Calculations on Br$_3$Cs$_4$Si (P-42m) with DFT-HSE06 yield a calculated smallest direct gap of 1.49 eV.